Calculated properties

formula & space group & theory & result \\
\hline
hexagonal GeSi2C3 & No. 186 & PET-MAD-S 1.6 (machine-learned potential) & volume of the conventional unit cell (Z = 2) 130.5 Å³ \\
monoclinic YRhTiO5 & No. 14 & r²SCAN & unit cell volume (Z = 8) 702.7 Å³; volume per atom 10.98 Å³ \\
orthorhombic TlFeO3 & No. 62 & HSE & unit cell volume 226.0 Å³; number of formula units Z 4 \\
orthorhombic HfZr2SiO8 & No. 25 & GGA-PBEsol & cell volume (Z = 1) 126.2 Å³ \\
tetragonal Ti2Mo2AgCu5 & No. 99 & GGA-PBEsol & unit cell volume 138.1 Å³; number of formula units Z 1; volume per atom 13.81 Å³ \\
orthorhombic MnGeTe2 & No. 31 & r²SCAN+rVV10 & cell volume V (Z = 2) 230.1 Å³; volume per atom 28.76 Å³ \\
rhombohedral Ga2PSb & No. 160 & PET-OMAD-S (machine-learned potential) & unit cell volume (hexagonal axes) 289.2 Å³; number of formula units Z 3 \\
monoclinic Pt2ZnAl & No. 4 & r²SCAN+rVV10 & conventional cell volume 115.2 Å³; number of atoms in the cell 8; volume per atom 14.40 Å³ \\